Simulation summary

Within r2SCAN meta-GGA, K3Sm(PO4)2 (P21/m) is found to have a bulk modulus of 59 GPa.